DFT results

compound  symmetry  functional  result
B2 PtAl  -  mBEEF  unit cell volume (Z = 1) 28.03 Å³
Al(CN)3  Fm-3m, #225  r2SCAN+rVV10  unit cell volume (Z = 8) 1118 Å³